DFT results

Calculations on LaOsGe₃ (space group I4mm) with DFT (r2SCAN) yield an interband ε2 at 0.5 eV of 9.1, an interband ε2 at 0.75 eV of 17, an interband ε2 at 1 eV of 30, an interband ε2 at 1.25 eV of 23, an interband ε2 at 1.5 eV of 19 and an interband ε2 at 2 eV of 28.
With DFT (r2SCAN), we obtain for HfTi₄Cu (space group P4/mmm) an interband ε2 at 0.5 eV of 74, an interband ε2 at 0.75 eV of 64, an interband ε2 at 1 eV of 46, an interband ε2 at 1.25 eV of 37, an interband ε2 at 1.5 eV of 34 and an interband ε2 at 2 eV of 21.
Calculations on Zr4N3 (space group C2/m) with DFT (r2SCAN) yield an interband ε2 at 0.5 eV of 40, an interband ε2 at 0.75 eV of 38, an interband ε2 at 1 eV of 35, an interband ε2 at 1.25 eV of 32, an interband ε2 at 1.5 eV of 26 and an interband ε2 at 2 eV of 26.
With DFT (r2SCAN), we obtain for Sr₃Ir₄Ga₄ (space group I4̄3m) an interband ε2 at 0.5 eV of 73, an interband ε2 at 0.75 eV of 43, an interband ε2 at 1 eV of 38, an interband ε2 at 1.25 eV of 24, an interband ε2 at 1.5 eV of 17 and an interband ε2 at 2 eV of 9.8.
Calculations on Hf₄WZn₃ (space group P4/mmm) with DFT (r2SCAN) yield an interband ε2 at 0.5 eV of 58, an interband ε2 at 0.75 eV of 35, an interband ε2 at 1 eV of 23, an interband ε2 at 1.25 eV of 26, an interband ε2 at 1.5 eV of 22 and an interband ε2 at 2 eV of 21.
Calculations on Sr₂Pd₃AuSb₄ (space group P4̄m2) with DFT (r2SCAN) yield an interband ε2 at 3 eV of 8.0 and an interband ε2 at 5 eV of 7.9.
Calculations on Mg₆GaO₈ (space group Fm3̄m) with DFT (r2SCAN) yield an interband ε2 at 0.5 eV of 5.4, an interband ε2 at 0.75 eV of 3.0, an interband ε2 at 1 eV of 3.1, an interband ε2 at 1.25 eV of 1.2, an interband ε2 at 1.5 eV of 1.3 and an interband ε2 at 2 eV of 0.95.
With DFT (r2SCAN), we obtain for Ti₃GaAl₂ (space group Cmmm) an interband ε2 at 3 eV of 13 and an interband ε2 at 5 eV of 12.
Calculations on Ba2CuGeSi2 (space group Fmmm) with DFT (r2SCAN) yield an interband ε2 at 0.5 eV of 10, an interband ε2 at 0.75 eV of 17, an interband ε2 at 1 eV of 17, an interband ε2 at 1.25 eV of 13, an interband ε2 at 1.5 eV of 13 and an interband ε2 at 2 eV of 13.
With DFT (r2SCAN), we obtain for SrAuSn₂ (space group Cmcm) an interband ε2 at 0.5 eV of 34, an interband ε2 at 0.75 eV of 24, an interband ε2 at 1 eV of 16, an interband ε2 at 1.25 eV of 21, an interband ε2 at 1.5 eV of 19 and an interband ε2 at 2 eV of 13.
Calculations on La₂Pd₃SnGe₄ (space group P4̄m2) with DFT (r2SCAN) yield an interband ε2 at 3 eV of 13 and an interband ε2 at 5 eV of 8.3.
Calculations on Mg₄RhGe (space group C2/c) with DFT (r2SCAN) yield an interband ε2 at 0.5 eV of 51, an interband ε2 at 0.75 eV of 28, an interband ε2 at 1 eV of 28, an interband ε2 at 1.25 eV of 30, an interband ε2 at 1.5 eV of 26 and an interband ε2 at 2 eV of 22.
With DFT (r2SCAN), we obtain for Ca₂AuGa₂ (space group C2/m) an interband ε2 at 0.5 eV of 76, an interband ε2 at 0.75 eV of 40, an interband ε2 at 1 eV of 29, an interband ε2 at 1.25 eV of 19, an interband ε2 at 1.5 eV of 17 and an interband ε2 at 2 eV of 15.
With DFT (r2SCAN), we obtain for HfNbGaC (space group P3̄m1) an interband ε2 at 0.5 eV of 57, an interband ε2 at 0.75 eV of 39, an interband ε2 at 1 eV of 31, an interband ε2 at 1.25 eV of 23, an interband ε2 at 1.5 eV of 22 and an interband ε2 at 2 eV of 20.
With DFT (r2SCAN), we obtain for SrGa (space group P-1) an interband ε2 at 3 eV of 8.3 and an interband ε2 at 5 eV of 5.2.
Calculations on MgRh₂Al (space group Fm3̄m) with DFT (r2SCAN) yield an interband ε2 at 3 eV of 11 and an interband ε2 at 5 eV of 4.3.
Calculations on Y₄Ni₂InSi₄ (space group C2/m) with DFT (r2SCAN) yield an interband ε2 at 0.5 eV of 36, an interband ε2 at 0.75 eV of 25, an interband ε2 at 1 eV of 26, an interband ε2 at 1.25 eV of 25, an interband ε2 at 1.5 eV of 21 and an interband ε2 at 2 eV of 21.
Calculations on VRu₃ (space group P6₃/mmc) with DFT (r2SCAN) yield an interband ε2 at 0.5 eV of 99, an interband ε2 at 0.75 eV of 69, an interband ε2 at 1 eV of 55, an interband ε2 at 1.25 eV of 48, an interband ε2 at 1.5 eV of 49 and an interband ε2 at 2 eV of 49.
Calculations on RhPtIn (space group P6₃/mmc) with DFT (r2SCAN) yield an interband ε2 at 0.5 eV of 56, an interband ε2 at 0.75 eV of 30, an interband ε2 at 1 eV of 30, an interband ε2 at 1.25 eV of 36, an interband ε2 at 1.5 eV of 29 and an interband ε2 at 2 eV of 21.
With DFT (r2SCAN), we obtain for NdBe₁₃ (space group Fm3̄c) an interband ε2 at 3 eV of 13 and an interband ε2 at 5 eV of 10.
Calculations on Ca₄Au₅Ge₂ (space group P2/m) with DFT (r2SCAN) yield an interband ε2 at 3 eV of 9.2 and an interband ε2 at 5 eV of 5.8.
Calculations on YNiCu₂Ga₄ (space group R3̄m) with DFT (r2SCAN) yield an interband ε2 at 0.5 eV of 78, an interband ε2 at 0.75 eV of 37, an interband ε2 at 1 eV of 18, an interband ε2 at 1.25 eV of 14, an interband ε2 at 1.5 eV of 13 and an interband ε2 at 2 eV of 17.
With DFT (r2SCAN), we obtain for Sc₅CSe₅ (space group C2/m) an interband ε2 at 3 eV of 8.8 and an interband ε2 at 5 eV of 8.1.
Calculations on L12 Ni₃Si with DFT (r2SCAN) yield an interband ε2 at 0.5 eV of 19, an interband ε2 at 0.75 eV of 31, an interband ε2 at 1 eV of 55, an interband ε2 at 1.25 eV of 86, an interband ε2 at 1.5 eV of 55 and an interband ε2 at 2 eV of 30.